Computed values

Crystal	Space group	Functional	Valence-band separation Ev1 − Ev2 within the VBM spin channel [eV]
Sr2PbMnBr8	P2/m	r2SCAN+U+rVV10	0.15